Calculated properties

crystal & symmetry & theory & absorption of a small sphere in water (400 to 700 nm) [μm²/μm³] & absorption of a small sphere in water (700 to 1350 nm) [μm²/μm³] \\
\hline
Zr$_4$AuZn$_5$ & C2/m & r²SCAN & 17 & 6.0 \\
Ca$_5$Ge$_2$Si & I4/mcm & r²SCAN & 13 & 2.8 \\
Sc2PO & R-3m & r²SCAN & 20 & 16 \\
Ta$_3$Nb$_4$Ru & P4/mmm & r²SCAN & 13 & 3.6 \\
HfZrAu & I4mm & r²SCAN & 13 & 4.7 \\
Pt$_4$AuZn & P4/mmm & r²SCAN & 17 & 3.5 \\
Ca$_2$La$_4$Sb$_3$O$_2$ & I4/mmm & r2SCAN+rVV10 & 9.5 & 11 \\
CoNiRh$_2$ & P4/mmm & r²SCAN & 10 & 3.1 \\